Calculated properties

When LaAg3Al2 in Cmmm is calculated with r2SCAN (remark: metallic, and in good metals electrons carry most of the heat), the electronic thermal conductivity by Wiedemann Franz at 300 K is 41 W/(m K), the bulk over shear modulus is 2.02, the longitudinal sound speed is 4.60 km/s, the transverse sound speed is 2.51 km/s, the mean sound speed is 2.80 km/s, the Debye temperature is 306 K and the minimum lattice thermal conductivity is 0.72 W/(m K).
We ran r2SCAN on B11 AgTi (remark: metallic, and in good metals electrons carry most of the heat) and found that its electronic thermal conductivity by Wiedemann Franz at 300 K is 71 W/(m K), its bulk over shear modulus is 2.44, its longitudinal sound speed is 4.85 km/s, its transverse sound speed is 2.50 km/s, its mean sound speed is 2.79 km/s, its Debye temperature is 323 K and its minimum lattice thermal conductivity is 0.82 W/(m K).
We ran r2SCAN on Ga4Sm9 in I4/m (remark: metallic, and in good metals electrons carry most of the heat) and found that its electronic thermal conductivity by Wiedemann Franz at 300 K is 3.3 W/(m K), its bulk over shear modulus is 1.96, its longitudinal sound speed is 3.38 km/s, its transverse sound speed is 1.86 km/s, its mean sound speed is 2.07 km/s, its Debye temperature is 204 K and its minimum lattice thermal conductivity is 0.43 W/(m K).
When TaNb2B4 in Immm is calculated with r2SCAN (remark: metallic, and in good metals electrons carry most of the heat), the electronic thermal conductivity by Wiedemann Franz at 300 K is 74 W/(m K), the bulk over shear modulus is 1.34, the longitudinal sound speed is 7.88 km/s, the transverse sound speed is 4.82 km/s, the mean sound speed is 5.32 km/s, the Debye temperature is 726 K and the minimum lattice thermal conductivity is 2.0 W/(m K).
We ran r2SCAN on MoVZr in Imma (remark: metallic, and in good metals electrons carry most of the heat) and found that its electronic thermal conductivity by Wiedemann Franz at 300 K is 19 W/(m K), its bulk over shear modulus is 3.70, its longitudinal sound speed is 5.46 km/s, its transverse sound speed is 2.43 km/s, its mean sound speed is 2.74 km/s, its Debye temperature is 315 K and its minimum lattice thermal conductivity is 0.86 W/(m K).